r2SCAN+rVV10 with HSE06 band edges predicts that bcc Ta(100)/enargite-type Cu3PSe4(110) (remark: this method failed a lab check: a barrier's change between two metals on one substrate) has an n-type Schottky barrier height of 0.58 eV and a p-type Schottky barrier height of 0.49 eV.

r2SCAN+U gives Sr2FeO3 in Immm (remark: without LO-TO splitting) a highest phonon wavenumber at q = 0 (without LO–TO splitting) of 566 cm-1.

r2SCAN+rVV10 gives C6H8MnN10O2 in Aea2 a vibrational free energy at 50 K of 186 meV per atom, a vibrational free energy at 100 K of 185 meV per atom, a vibrational free energy at 200 K of 179 meV per atom, a vibrational free energy at 298 K of 169 meV per atom, a vibrational free energy at 600 K of 118 meV per atom and a vibrational free energy at 1000 K of 11 meV per atom.

r2SCAN+rVV10 with HSE06 band edges gives monolayer MoSi2N4 on Ag(100) (remark: this method failed a lab check: a barrier's change between two contacts, against spectra) an n-type Schottky barrier height of 0.114 eV and a p-type Schottky barrier height of 2.26 eV.

vdW-DF-cx predicts that Ga5N3As2 in R3m (pressurized to 7.5 GPa) has a calculated bandgap of 0.0 eV.

PBEsol predicts that Ga2SiTe in I-42d (uniaxial strain ∥ [001]: -2%) has a softest optical mode frequency at q = 0 (negative if unstable) of 56.01 cm-1.

r2SCAN gives CsBe2GaF8 in R-3m an electron DOS mass mde of 0.69 m_0, a conduction-band effective DOS at 300 K of 1.4e+19 cm^-3, an E_CB2 − E_CB1 of 2.33 eV, a mh* of 5.8 m_0, a mdh* of 11 m_0 and an effective valence band density of states (300 K) of 8.9e+20 cm^-3.

r2SCAN gives Ir2PdGe in Pmc21 a volume per atom of 15 Å3/atom.

r2SCAN+U gives Rb4V3F10 in I4/mmm an average Bader charge of Rb of 0.90 e, an average Bader charge of V of 1.61 e and an average Bader charge of F of -0.84 e.

r2SCAN gives PrBi2O4Cl in P4/mmm an elastic modulus c11 of 167 GPa, an elastic modulus c12 of 81.7 GPa, an elastic modulus c13 of 30.3 GPa, an elastic modulus c33 of 86.2 GPa, an elastic modulus c44 of 15.3 GPa and an elastic modulus c66 of 77.3 GPa.

r2SCAN+rVV10 predicts that Rb2MgBrCl3 in Immm has a m*h,b of 0.96 m_0 and an effective mass of holes in the a direction of 1.2 m_0.

r2SCAN gives Ba2Cu2ThS5 in C2/m a m*h,b of 0.73 m_0, a hole mass 4° off the a-axis of 1.5 m_0 and a mh at 4° to the (001) plane normal of 5.7 m_0.

r2SCAN shifted to the HSE06 gap gives RbCoTiS3 in P21/m a n∞ of 3.08, an optical permittivity ε_opt of 9.51, a n at 589 nm of 2.80, a Δn(λ → ∞) of 1.162, a birefringence (λ = 589 nm) of 0.651 and an absorption threshold for vertical transitions at α = 1 μm⁻¹ of 1.00 eV.

r2SCAN predicts that NbMn4Sn in F-43m has an elastic modulus c11 of 160 GPa, an elastic modulus c12 of 52.1 GPa and an elastic modulus c44 of 71.5 GPa.

r2SCAN+U+rVV10 predicts that TlHgMnCl5 in C2/c has a me* along c of 0.89 m_0, a me* along b of 3.3 m_0 and an effective mass of electrons normal to the (100) plane of 4.0 m_0.

HSE06+D3(BJ) predicts that InGaTe3 in Cmc21 (uniaxial strain ∥ [100]: +3%) has a softest optical mode frequency at q = 0 (negative if unstable) of 28.70 cm-1.